Compound	Space group	Method	Bulk modulus [GPa]
tetragonal intermetallic Y2CuGa5	No. 107	r2SCAN meta-GGA	67
orthorhombic titanium niobium vanadium boride Ti2NbV2B6	No. 65	r2SCAN meta-GGA	262
NbV5Hg2	P-4m2	r2SCAN meta-GGA	132
KNaEuTaO5	P4/nmm	r2SCAN meta-GGA	83
C4H14N2O11S2U	C2/c	r²SCAN+rVV10	37
rhombohedral Au1 Sb2 Te1	No. 166	r²SCAN+rVV10	74
hexagonal zirconium cobalt antimonide Zr5CoSb3	No. 193	r2SCAN meta-GGA	122
CaPtGa2	Cmcm	r2SCAN meta-GGA	69